pyrite-type PtAs2, electrons in the conduction band / HSE06 + spin-orbit coupling / S (600 K, doping 1e+18 cm⁻³) -451 uV/K / S (600 K, doping 1e+19 cm⁻³) -267 uV/K / S (600 K, doping 1e+20 cm⁻³) -122 uV/K / S (600 K, doping 1e+21 cm⁻³) -74 uV/K